Simulation summary

[HSE06] ordered YAs₀.₅Sb₀.₅ in P6₃/mmc, No. 194: N(E) within ~0.4 eV of EF = 0.118 states/eV per atom
[r2SCAN] YbAu2 in I4/mmm (remark: doubtful): N(E) within ~0.4 eV of EF = 5.031 states/eV per atom
[AM05] D0a Cu₃Ti: N(E) within ~0.4 eV of EF = 0.600 states/eV per atom
[r2SCAN] Fe₄Pt₅Ni in P4/mmm, No. 123, Pt-site Mn (site 3 of 3), Mn doping level: 10%: N(E) within ~0.4 eV of EF = 0.748 states/eV per atom, spin polarization ratio near the Fermi energy = -57.90 %, total magnetic moment per cell = 33.92 μB, largest atomic spin magnetic moment = 3.875 μB
[HISS] CaCuZnAl in R3m, neutral Cu vacancy, 32-atom cell: N(E) within ~0.4 eV of EF = 0.317 states/eV per atom
[optB88-vdW] ordered Ta₁.₅Nb₀.₅Mo in P4/mmm, No. 123: N(E) within ~0.4 eV of EF = 0.982 states/eV per atom
[HSE06] ScAu in Pmma, No. 51: N(E) within ~0.4 eV of EF = 0.510 states/eV per atom
[HSE06] Ti₃Rh₂In₃ in P6̄2m, No. 189, neutral antisite Rh on the Ti sublattice, 24-atom supercell: N(E) within ~0.4 eV of EF = 0.465 states/eV per atom